DFT results

Within r2SCAN with HSE06 band edges, the v_S defect in Ag₂CdSiSe₂S₂ (C2) is found to have a (2+/0) thermodynamic transition level above the valence band edge of 0.32 eV, a (2+/0) thermodynamic transition level below the conduction band edge of 1.40 eV, a (0/−) thermodynamic transition level above the valence band edge of 1.51 eV and a (0/−) thermodynamic transition level below the conduction band edge of 0.20 eV.

Within HSE06, F vacancy in IrF3 (R-3c) is found to have a (0/−) thermodynamic transition level above the valence band edge of 1.33 eV and a (0/−) thermodynamic transition level below the conduction band edge of 1.90 eV.

The Ga_Cd defect in CdGa₄Sb₄Se (R3m) was studied in HSE06, where its (+/0) thermodynamic transition level above the valence band edge equals 0.80 eV and its (+/0) thermodynamic transition level below the conduction band edge equals 0.00 eV.

The Zn_In defect in WZ indium monophosphide was studied in HSE06, where its (0/−) thermodynamic transition level above the valence band edge equals 0.06 eV and its (0/−) thermodynamic transition level below the conduction band edge equals 1.42 eV. When InP (F-43m) is measured, the defect level above the valence band is 47 meV (for Zn, acceptor).

Within HSE06, Hg vacancy in HgZn2Te3 (Cc) (remark: further charges may be stable) is found to have a (2+/−) thermodynamic transition level above the valence band edge of 0.11 eV, a (2+/−) thermodynamic transition level below the conduction band edge of 1.33 eV, a (−/2−) thermodynamic transition level above the valence band edge of 0.11 eV and a (−/2−) thermodynamic transition level below the conduction band edge of 1.33 eV.

Within r2SCAN with HSE06 band edges, the Pr_Sr defect in Sr₂Zn₂O₂SeS (P3m1) (1a site at (0, 0, 0)) (remark: 4f levels left out) is found to have a (+/0) thermodynamic transition level above the valence band edge of 3.06 eV and a (+/0) thermodynamic transition level below the conduction band edge of 0.03 eV.

The Ni_Mg defect in geikielite (magnesium titanium trioxide) (R-3) was studied in r2SCAN with HSE06 band edges (remark: further charges may be stable), where its (0/−) thermodynamic transition level above the valence band edge equals 4.56 eV and its (0/−) thermodynamic transition level below the conduction band edge equals 0.75 eV.

Li on Zn's site in Cd3ZnS4 (P-43m) was studied in HSE06 (remark: further charges may be stable), where its (+/−) thermodynamic transition level above the valence band edge equals 0.36 eV and its (+/−) thermodynamic transition level below the conduction band edge equals 1.97 eV.

Within r2SCAN with HSE06 band edges, Br vacancy in LiSr2(CN2)Br3 (Fd-3m) is found to have a (+/0) thermodynamic transition level above the valence band edge of 4.01 eV, a (+/0) thermodynamic transition level below the conduction band edge of 1.21 eV, a (0/−) thermodynamic transition level above the valence band edge of 4.55 eV and a (0/−) thermodynamic transition level below the conduction band edge of 0.67 eV.

The Br_Se defect in BiIn₂Se₄ (P4/nnc) was studied in DD-RSH-CAM, where its (+/−) thermodynamic transition level above the valence band edge equals 2.01 eV and its (+/−) thermodynamic transition level below the conduction band edge equals 0.50 eV.

The Gaᵢ defect in chalcopyrite InGaP₂ (I-42d) was studied in r2SCAN with HSE06 band edges (remark: further charges may be stable), where its (3+/2+) thermodynamic transition level above the valence band edge equals 0.22 eV, its (3+/2+) thermodynamic transition level below the conduction band edge equals 1.75 eV, its (2+/+) thermodynamic transition level above the valence band edge equals 0.55 eV, its (2+/+) thermodynamic transition level below the conduction band edge equals 1.42 eV, its (+/0) thermodynamic transition level above the valence band edge equals 1.95 eV and its (+/0) thermodynamic transition level below the conduction band edge equals 0.01 eV.

Within r2SCAN with HSE06 band edges, the Ta_Mg defect in trirutile magnesium ditantalate (remark: further charges may be stable) is found to have a (3+/2+) thermodynamic transition level above the valence band edge of 3.58 eV and a (3+/2+) thermodynamic transition level below the conduction band edge of 0.83 eV.